crystal  symmetry  functional  result
Tl$_5$GaF$_8$  F$\bar{4}$3m  r2SCAN  energy above the convex hull 94 meV per atom; cohesive energy of the solid 3.58 eV per atom; density 6.49 g/cm³; formation energy per atom including spin-orbit coupling -2.070 eV per atom
K$_3$NaCr$_2$Br$_9$  P$\bar{3}$m1  r2SCAN+U+rVV10  energy above the convex hull 55 meV per atom; density 3.64 g/cm³